Computed values

## SrCa3Zr4N8 (C2/m)
MACE-MPA-0 (machine-learned potential) results
remark: doubtful: the cell and its end members may not have kept one structure
energy of mixing from CaZrN2 and SrZrN2 in the Imma structure: 28.28 meV/atom